the calcium magnesium molybdenum oxide Ca₃MgMo₄O₁₆ (#5) (+1.5% shear strain between [001] and [010]) was studied in GGA-PBEsol, where its computed band gap equals 2.77 eV.